{"formula": "VPd₆Zn₅", "sg": "Cmmm", "xc": "DFT (r2SCAN)", "calculated VBM–CBM gap [eV]": 0.00}
{"formula": "Cs2Au2Sn", "sg": "I4/mmm", "xc": "hybrid DFT (HSE06)", "calculated VBM–CBM gap [eV]": 0.00}
{"formula": "Rb8I4Br3Cl", "sg": "R-3m", "xc": "hybrid DFT (HSE06)", "calculated VBM–CBM gap [eV]": 4.86}
{"formula": "Cs₂NaGdP₂", "sg": "Ibam", "xc": "hybrid DFT (HSE06)", "calculated VBM–CBM gap [eV]": 1.79}
{"formula": "NaMgAsO₄", "sg": "I4̄", "xc": "hybrid DFT (HSE06)", "calculated VBM–CBM gap [eV]": 5.84}
{"formula": "scheelite-type PbMoO₄", "case": "on the r2SCAN structure", "xc": "DD-r2SCANH with spin-orbit coupling", "calculated VBM–CBM gap [eV]": 4.22}
{"formula": "AsNi₂GaO₆", "sg": "R3", "case": "on the lattice of SbNi2GaO6", "xc": "evGW0@r2SCAN", "calculated VBM–CBM gap [eV]": 2.35}
{"formula": "Tl₂AlF₅", "sg": "Cmcm", "xc": "GW (G0W0 from r2SCAN)", "calculated VBM–CBM gap [eV]": 6.94}